[DFT (PBE)] orthorhombic NaAlAsI in Fmmm: volume of the conventional unit cell = 897.9 Å³, number of atoms in the cell = 32
[DFT (r2SCAN)] tetragonal Ta-Mo-Ir compound TaMo5Ir2 in P-4m2: unit-cell volume = 124.8 Å³, number of formula units Z = 1, volume per atom = 15.60 Å³
[rSCAN] tetragonal scandium iridium rhodium silicide (ScIrRhSi2) in I-4m2: conventional cell volume = 155.3 Å³, number of formula units Z = 2, volume per atom = 15.53 Å³
[DFT (r2SCAN)] PdAgGa2 in P4/nmm: unit-cell volume (Z = 6) = 402.0 Å³
[r²SCAN+rVV10] monoclinic rubidium zinc indium bromide (RbZnInBr4) in P2_1/m: unit cell volume = 457.8 Å³, number of atoms in the cell = 14, volume per atom = 32.70 Å³
[TM] Zr2RuSi2 in Immm: unit-cell volume (Z = 2) = 165.3 Å³, volume per atom = 16.53 Å³
[r²SCAN+U] orthorhombic rubidium neptunium fluoride (Rb5NpF9) in Cmc2_1: unit cell volume (60 atoms) = 1172 Å³, volume per atom = 19.53 Å³
[AM05] LiTaO3 in P4/mbm: unit-cell volume = 113.3 Å³, number of atoms in the cell = 10, volume per atom = 11.33 Å³
[DFT (r2SCAN)] monoclinic Mg-Au-Zn compound Mg2AuZn in P2_1/m: volume of the unit cell = 144.2 Å³, number of atoms in the cell = 8
[DFT (LDA)] trigonal potassium aluminum fluoride (K2AlF6) in P-3m1: cell volume V (Z = 1) = 112.4 Å³, volume per atom = 12.49 Å³
[r²SCAN+rVV10] CsOH in Pnma: unit-cell volume = 213.8 Å³, number of formula units Z = 4, volume per atom = 17.82 Å³
[DFT (r2SCAN)] Ba3ScInN4 in P-1: volume of the unit cell (Z = 8) = 1686 Å³
[DFT (PBEsol)] cubic Al-La-Y compound Al4LaY in F-43m: conventional cell volume = 501.2 Å³, number of formula units Z = 4
[optB88-vdW+U] tetragonal La-Pt-Zn compound LaPt2Zn2 in P4/mmm: cell volume = 99.89 Å³, number of atoms in the cell = 5
[hybrid DFT (HSE06)] tetragonal barium rhenium oxide (Ba2ReO4) in I4/mmm: conventional cell volume (14 atoms) = 216.7 Å³
[rev-vdW-DF2] cubic gold cobalt phosphide (AuCoP) in F-43m: unit cell volume (12 atoms) = 177.8 Å³, volume per atom = 14.81 Å³
[GAM] NaGaGeSe4 in I-4: conventional cell volume (14 atoms) = 416.0 Å³
[DFT (r2SCAN)] tetragonal copper beryllium tin telluride (Cu2BeSnTe4) in I-42m: unit-cell volume (Z = 2) = 434.9 Å³
[DFT (r2SCAN)] tetragonal barium zinc oxide (Ba4ZnO) in P4/nmm: unit cell volume (12 atoms) = 456.1 Å³
[DFT (r2SCAN)] monoclinic Zn6S2Se3Te in Pm: unit cell volume (Z = 1) = 270.5 Å³
[DFT (PBEsol)] orthorhombic In3AlP3Sb in Pmm2: cell volume V = 208.3 Å³, number of formula units Z = 1
[PET-OMAD-S (machine-learned potential)] tetragonal vanadium ruthenium germanide (V5RuGe2) in P-4m2: conventional cell volume = 104.0 Å³, number of formula units Z = 1, volume per atom = 12.99 Å³
[DFT (r2SCAN)] orthorhombic yttrium scandium germanide (YScGe2) in Amm2: cell volume = 167.9 Å³, number of atoms in the cell = 8
[DFT (r2SCAN)] tetragonal titanium platinum oxide (TiPtO4) in I4_1md: unit cell volume (Z = 4) = 256.9 Å³